Computed values

r²SCAN+rVV10 run on Nb₃SIBr₃Cl₃ [P3m1, #156] finished: layer spacing in the crystal = 6.28 Å, shortest contact between layers = 3.59 Å